Computed values

[r2SCAN+SOC] TaTiW (Amm2): mean atomic volume = 16.8 Å^3/atom
[r2SCAN+U] CuMgO12P4 (C2/c): electric field gradient Vzz at Cu = -23.2 ×10²¹ V/m², electric field gradient asymmetry η at the copper nucleus = 0.72, Cu quadrupolar coupling magnitude = 123 MHz, highest nuclear quadrupole resonance frequency of copper = 66.7 MHz, electric field gradient Vzz at Mg = 0.23 ×10²¹ V/m², electric field gradient asymmetry η at the magnesium nucleus = 0.28
[r²SCAN] N3WY (Pm): energy above the convex hull = 81 meV per atom, cohesion energy = 6.43 eV atom⁻¹, ρ_calc = 6.86 g/cm^3, formation energy E_f calculated with spin–orbit coupling (SOC) = -1.130 eV atom⁻¹
[GGA-PBEsol] NaCa3Ta2O9 (P-3m1) (remark: without LO-TO splitting): highest optical phonon frequency at Γ = 882 cm⁻¹